We ran DFT-r2SCAN on the neutral point defect V_Mg in Sc3MgRu2 [P4/mmm] (Mg-rich regime) and found that its ΔEf without atomic relaxation is 1.26 eV and its ΔM_tot is 0.0 μB.
We ran DFT-HSE06 on a random alloy of Cu3Sb0.75As0.25S4 [I-42m] (remark: The semilocal gap was 0.08 eV narrower at other k-points than at the end members' valleys, so the gap is too wide by about that) and found that its theoretical min. direct gap is 0.52 eV and its theoretical bandgap bowing coefficient b is 0.15 eV.